Simulation summary

TmAgW2O8 (space group I-4), temperature: 300 by HSE06 -> lattice thermal conductivity (LTC) along the highest-LTC direction, HSE06-BTE, 300 K 1.62 W/(m·K), orientation-averaged phonon thermal conductivity at 300 K excluding phonon-isotope scattering (BTE with the HSE06 hybrid functional) 1.58 W/(m·K), fractional four-phonon scattering rate Γ4/Γ_tot of heat-carrying phonons at 300 K from the HSE06 Boltzmann transport equation (BTE) 6.9 %, Λ50 at 300 K (phonon BTE, HSE06) 5.0 nm, lattice thermal conductivity along the a axis at 300 K from the Boltzmann transport equation with HSE06 1.62 W/(m·K), lattice thermal conductivity along the b axis at 300 K from the Boltzmann transport equation with HSE06 1.62 W/(m·K)